Calculated properties

r2SCAN meta-GGA gives Ca2Zn15Ga2 (R-3m, No. 166) an ωp of 4.54 eV, a Fermi velocity vF (rms) of 7.50 ×10⁵ m/s, an interconnect figure of merit ρλ of 19.3 ×10⁻¹⁶ Ω m², an ωp,min of 4.52 eV, a maximum Drude plasma frequency of 4.55 eV and a ρλ product along the best axis of 18.9 ×10⁻¹⁶ Ω m².
MACE-MPA-0+D3(BJ) (machine-learned potential) predicts that AsSI (P21/m, No. 11) has an E_form of -0.4 eV atom⁻¹.